Calculated properties

Calculations on tetragonal Ir2CrTa in #123 with r2SCAN yield a log moment slope with log volume of 1.06 and a hydrostatic bulk modulus of 269 GPa.
Calculations on orthorhombic Mn6GeSi in #38 with r2SCAN yield a log moment slope with log volume of 1.10 and a hydrostatic bulk modulus of 96.2 GPa.
With r2SCAN, we obtain for hexagonal Sn2RuY6 in #189 a log moment slope with log volume of 0.67 and a hydrostatic bulk modulus of 65.5 GPa.
Calculations on Ti4Mn3Al in P4/mmm with r2SCAN yield a log moment slope with log volume of 3.90 and a hydrostatic bulk modulus of 131 GPa.
Calculations on Zr3Co2 in C2/m with r2SCAN yield a log moment slope with log volume of 3.28.
With r²SCAN+rVV10, we obtain for rhombohedral Ta2CrSe2S4 in #160 a log moment slope with log volume of 0.57 and a hydrostatic bulk modulus of 36.0 GPa.
Calculations on orthorhombic Al2ZrY in #47 with r2SCAN yield a log moment slope with log volume of 3.42 and a hydrostatic bulk modulus of 79.3 GPa.
Calculations on tetragonal Fe2MnMgC in #123 with r2SCAN yield a log moment slope with log volume of 0.92 and a hydrostatic bulk modulus of 122 GPa.
With r2SCAN, we obtain for NbMnRuAl in F-43m a log moment slope with log volume of 1.20 and a hydrostatic bulk modulus of 162 GPa.
With r2SCAN, we obtain for monoclinic RhCoAs2 in #11 a log moment slope with log volume of 2.29 and a hydrostatic bulk modulus of 162 GPa.
With r2SCAN, we obtain for V4RuRh4 in I4/mmm a log moment slope with log volume of 12.7 and a hydrostatic bulk modulus of 232 GPa.
Calculations on orthorhombic In3Ag2Ti3 in #71 with r2SCAN yield a log moment slope with log volume of 3.20 and a hydrostatic bulk modulus of 98.8 GPa.
Calculations on cubic Zn2AuMn in #225 with r2SCAN yield a log moment slope with log volume of 0.36 and a hydrostatic bulk modulus of 120 GPa.
With r2SCAN, we obtain for tetragonal TiZr2ScO in #123 a log moment slope with log volume of 2.67 and a hydrostatic bulk modulus of 122 GPa.
Calculations on orthorhombic Zn3Y3Ge in #44 with r2SCAN yield a log moment slope with log volume of -0.73 and a hydrostatic bulk modulus of 70.5 GPa.
With r2SCAN, we obtain for tetragonal CuCoTi6 in #139 a log moment slope with log volume of 2.05 and a hydrostatic bulk modulus of 127 GPa.